DFT results

Crystal, Symmetry, System, Method, Remark, Result
monoclinic Sc2Mn2Ga2C, "C2/m, No. 12", -, DFT (PBEsol), -, formation energy -0.51 eV atom⁻¹
orthorhombic BaAg2GeSe4, "I222, No. 23", Sr substitutional on Ag, r2SCAN+rVV10 with HSE06 band edges, further charges may be stable, ε(+/-) − E_v 0.78 eV; E_c − ε(+/-) 0.14 eV
TlCu5V3O13, P-1, -, r2SCAN+U, -, magnetization M 0.00 μB/atom
monoclinic Rh5Cu, "C2/m, No. 12", "(110) slab, 10.2 Å film", MACE-MPA-0 (machine-learned potential), -, surface energy per unit area 2.37 J m⁻²
TaF2Cl2, P2/c, at 4.5 GPa, DFT (LDA), -, calculated band-gap energy 0.00 eV
orthorhombic Ba2BiInSe5, "Cmc21, No. 36", "K substitutional on Ba, site 4a at 0 0.13 0.37", r2SCAN+rVV10 with HSE06 band edges, further charges may be stable, ε(+/-) − E_v 0.06 eV; E_c − ε(+/-) 1.72 eV
orthorhombic SrPd, "Cmcm, No. 63", -, DFT (r2SCAN), "may be too low, without LO-TO splitting", maximum phonon frequency 151 cm⁻¹
tetragonal Cd4S2SeTe, "I-42m, No. 121", -, DFT (r2SCAN), -, calculated band-gap energy 1.15 eV
Mn3FeGe2, Amm2, (100) surface, r2SCAN+rVV10, -, surface energy per unit area 1.42 J m⁻²
Cu (001)–NbSi2 (11−21) (C40 structure) interface, -, -, r2SCAN+rVV10, -, work of interfacial separation per unit area 3.12 J m⁻²; metal–substrate work of adhesion W_a (not exceeding 2σ_metal) 3.12 J m⁻²; angle of contact 57 degrees; vertical distance across the interface 1.72 angstrom
MnSc2Se4, Fd-3m, -, DFT (r2SCAN), -, calculated band-gap energy 1.29 eV
Pbcn CaB2O4(101) on F-43m CdSe(100), -, -, r2SCAN+rVV10 with HSE06 band edges, -, ΔE_v (film relative to the substrate) -2.95 eV; ΔE_c (film relative to the substrate) 2.88 eV